Compound	Symmetry	Theory	Remark	Result
GaGe₂Sb	I-42d	Boltzmann equation in r2SCAN+rVV10	without scattering by electrons	κ_L anisotropy (max/min) at 300 K from the r²SCAN phonon BTE 1.05; minimum principal component of κ_ph(300 K) from the BTE at the r²SCAN level 20.43 W/m·K; BTE-calculated mean phonon thermal conductivity κ_ph at 300 K using the r²SCAN functional 21.16 W/m·K
CuNiF₆	R-3	Boltzmann equation in r2SCAN	without scattering by electrons or spins	κ_L anisotropy (max/min) at 300 K from the r²SCAN phonon BTE 1.48; minimum principal component of κ_ph(300 K) from the BTE at the r²SCAN level 4.66 W/m·K; average κ_L (r2SCAN, 300 K) 5.47 W/m·K